- BiSb₃Te₆ (No. 166): r2SCAN+rVV10 magnetic moment 0.00 μB/formula unit
- V₃Cu₅ (No. 38): PBEsol (remark: doubtful; another spin order may be lower) magnetic moment 1.03 μB/formula unit
- AgBiO2 (P21/m): r2SCAN magnetic moment 0.00 μB/formula unit
- Pb₂TiO₃(CO₃) (No. 148): r2SCAN magnetic moment 0.00 μB/formula unit
- LaO(IO3) (Pca21): r2SCAN+D4 magnetic moment 0.00 μB/formula unit
- Mn8Si (I4/mmm): r2SCAN magnetic moment 0.00 μB/formula unit
- RbGaO₂ (No. 190): r2SCAN magnetic moment 0.00 μB/formula unit
- KLiS (No. 129): r2SCAN magnetic moment 0.00 μB/formula unit
- NiSb2O4 (P42/mbc): r2SCAN (remark: not the ground state) magnetic moment 2.00 μB/formula unit
- BaIrSiO₆ (No. 149): PBEsol+SOC (remark: another spin order may be lower) magnetic moment 1.14 μB/formula unit
- Na2BaMgV2O8 (P-3m1): PBE0 magnetic moment 0.00 μB/formula unit
- SrNiSi₂O₆ (No. 15): r2SCAN+U magnetic moment 0.00 μB/formula unit